formula	space group	case	theory	result
monoclinic Ca2MgRh2Sn3	#8	-	HSE06 hybrid DFT	calculated energy gap 0.0 eV
triclinic C18H20N4NiO6	#2	-	r2SCAN+rVV10	m_e* 10.00 m_0
Nb2Ni3Ga	Fmmm	-	r2SCAN meta-GGA	shortest Ni–Ga bond length 2.40 Å; shortest Nb–Nb distance 2.56 Å
tetragonal YIr2Ga2	#139	-	r2SCAN meta-GGA	wavelength at the reflectance minimum 440 nm; R_min at the reflectivity dip 51 %
tetragonal LaCeCu2O2Te2	#99	-	r2SCAN meta-GGA	in-plane (ab) hole effective mass 9.7 m_0
tetragonal Sc2AuGa2	#127	(100) surface, Sc termination above Ga	r2SCAN meta-GGA	Sc surface-atom displacement along the outward normal, referenced to the slab center -0.14 Å
AuWSe3	P21/m	-	r2SCAN+rVV10	D_calc 9.22 g/cc; energy relative to the most stable decomposition products 38 meV/atom; cohesive energy 4.43 eV per atom; total DOS at the Fermi energy 0.01 per eV per atom
hexagonal Sc6RhSe2	#189	-	r2SCAN meta-GGA	mean Rh spin magnetic moment including the spin polarization it induces 0.06 μB
tetragonal RbK2IF8	#119	-	r2SCAN meta-GGA	abs(C_Q) for I 3.47 MHz; highest-frequency I NQR line 1.04 MHz; electric field gradient (EFG) V_zz at fluorine nuclei 14.0 ×10²¹ V/m²; electric field gradient asymmetry η at the fluorine nucleus 0.04
C12H24N2O6S2V	P1	-	r2SCAN+rVV10 shifted to the HSE06 gap	principal refractive index at 589 nm (56° from a) 1.62; refractive index n at 40° from [010] (λ = 589 nm) 1.70; principal refractive index at 589 nm (37° from a) 1.73
triclinic C16H10F4I2N6O2	#2	-	r2SCAN+rVV10	shortest C–I bond length 2.09 Å
orthorhombic Ga2BiPO8	#65	-	r2SCAN meta-GGA	D_calc 6.993 g/cc; mean distance to the closest neighbouring atom 1.833 Å; a-axis lattice constant 6.256 Å; cell length b 6.427 Å; unit-cell parameter c 5.994 Å; P-site bond length averaged over the 6 nearest neighbours 1.737 Å